Computed values

V₂BeO₆ (P3₂12) | DFT-HSE06 | unit cell volume (Z = 3): 415.8 Å³ | volume per atom: 15.40 Å³